| crystal | space group | case | functional | result |
|---|---|---|---|---|
| Sc6Mg2H11 | R3m | no spin | DFT-r2SCAN | ρ$_{calc}$ 2.61 g/cm3; E$_{coh}$ per atom 3.43 eV per atom; density of states at the Fermi energy 0.28 per eV per atom |
| CoMnF$_{4}$ | No. 35 | - | PBE+U | maximum spin magnetic moment on a single atom 4.694 Bohr magnetons |
| Ni$_{4}$B$_{3}$ | No. 15 | - | DFT-r2SCAN | shear modulus G 101 GPa; Young's modulus E 266 GPa |
| BiLiTeO$_{6}$ | No. 146 | - | DFT-HSE06 | calculated lowest direct bandgap 2.83 eV |